DFT-r2SCAN run on orthorhombic Ba5SrZrO8 (No. 71) finished: unit-cell volume = 608.5 Å³, number of formula units Z = 2
r²SCAN+D3(BJ) run on triclinic In2GaAsPSb (No. 1) finished: unit cell volume = 162.6 Å³, number of atoms in the cell = 6
DFT-r2SCAN run on monoclinic Sr4MgCdP2As2 (No. 6) finished: unit-cell volume = 282.3 Å³, number of formula units Z = 1
DFT-r2SCAN run on cubic TaSn (No. 198) finished: unit cell volume (Z = 4) = 159.1 Å³
DFT-PBEsol run on rhombohedral Sc4PdNi3 (No. 166) finished: unit cell volume (hexagonal axes) = 379.9 Å³, number of atoms in the cell = 24, volume per atom = 15.83 Å³
HSE12s run on orthorhombic Ta5Pt (No. 65) finished: volume of the unit cell (12 atoms) = 208.4 Å³
DFT-PBEsol run on cubic PdIn (No. 221) finished: unit cell volume = 34.29 Å³, number of formula units Z = 1, volume per atom = 17.14 Å³
PET-OMat-S (machine-learned potential) run on tetragonal MnInGaTe4 (No. 82) (remark: not the ground state) finished: unit-cell volume (Z = 2) = 475.3 Å³, volume per atom = 33.95 Å³